## Nb2MoIn intermetallic (space group P4/mmm)
r2SCAN results
real part of the dielectric function at 633 nm: 12
imaginary dielectric function ε_2(633 nm): 28

## LaInGa intermetallic (space group Imma)
r2SCAN results
real part of the dielectric function at 633 nm: 3.0
imaginary dielectric function ε_2(633 nm): 15

## Sc4NiCu2Ga (space group R-3m)
r2SCAN results
real part of the dielectric function at 633 nm: 1.4
imaginary dielectric function ε_2(633 nm): 11

## Y3CuAl2 intermetallic (space group P4/mmm)
r2SCAN results
real part of the dielectric function at 633 nm: 5.0
imaginary dielectric function ε_2(633 nm): 23

## Mg3Pd4In4 intermetallic (space group Immm)
r2SCAN results
real part of the dielectric function at 633 nm: -16
imaginary dielectric function ε_2(633 nm): 16

## Ba6SbS2Cl3 (space group C2/m)
r²SCAN+rVV10 results
real part of the dielectric function at 633 nm: 3.2
imaginary dielectric function ε_2(633 nm): 0.50

## Zr4PS5 (space group C2/m)
r2SCAN results
real part of the dielectric function at 633 nm: 4.8
imaginary dielectric function ε_2(633 nm): 9.2

## Zr4CBi2N (space group P-3m1)
r2SCAN results
real part of the dielectric function at 633 nm: -2.4
imaginary dielectric function ε_2(633 nm): 16

## Mg2Sc6CN (space group Fm-3m)
r2SCAN results
real part of the dielectric function at 633 nm: 6.7
imaginary dielectric function ε_2(633 nm): 16

## Ti2V3Si4 (space group P21/c)
r2SCAN results
real part of the dielectric function at 633 nm: 1.5
imaginary dielectric function ε_2(633 nm): 18

## CaHfRh intermetallic (space group P4/nmm)
r2SCAN results
real part of the dielectric function at 633 nm: -2.2
imaginary dielectric function ε_2(633 nm): 16

## Ca2RhIn3 intermetallic (space group P63/mmc)
r2SCAN results
real part of the dielectric function at 633 nm: -6.0
imaginary dielectric function ε_2(633 nm): 21